Q: What does r2SCAN give for rhombohedral Cd3(BO3)2 in R-3c, #167?
A: The unit cell volume (hexagonal axes) is 747.1 Å³, the number of atoms in the cell is 66 and the volume per atom is 11.32 Å³.

Task: estimate the r2SCAN result for orthorhombic Mg32Pt16CuSn15 in Fmm2, #42.
Answer: cell volume 4964 Å³ and number of atoms in the cell 256